Calculations on PtSSe/ZrSSe bilayer with HSE06 with r2SCAN's spin-orbit shift yield a calculated band gap E<sub>g</sub> of ZrSSe of 1.38 eV and a calculated band gap E<sub>g</sub> of PtSSe of 2.11 eV.

With HSE06 with r2SCAN's spin-orbit shift, we obtain for ZnPS<sub>3</sub>/SnS bilayer a calculated band gap E<sub>g</sub> of SnS of 2.13 eV and a calculated band gap E<sub>g</sub> of ZnPS<sub>3</sub> of 3.43 eV.